Calculated properties

PET-MAD-S 1.6 (machine-learned potential) predicts that Mo$_{2}$Ti$_{2}$V [R$\bar{3}$m] has a volume of the conventional unit cell (hexagonal axes) of 234.1 Å³ and a number of atoms in the cell of 15.
GFN1-xTB (tight binding) predicts that Ge$_{2}$Si [P$\bar{3}$m1] has a volume of the conventional unit cell (6 atoms) of 141.2 Å³.